First-principles data

* AlRu2Si (P4/mmm, #123): PBEsol cell volume V 50.39 Å³, number of formula units Z 1
* Ga5PAs4 (I-4m2, #119): HSE06 volume of the unit cell 448.1 Å³, number of atoms in the cell 20